Co3PdNi2 (Amm2) by PBEsol+DMFT -> Sommerfeld coefficient 165.00 mJ/(mol K²)
tetragonal InBe2Zr2 (P4/mbm, No. 127) by a learned potential, harmonic, on a structure that the potential relaxed and DFT didn't -> MLIP ratio of the top to the bottom of the first phonon gap (1 if gapless) 1.95, ZPE (MLIP) 50.5 meV/atom, S_vib (298 K, MLIP) 123.0 J/(mol K)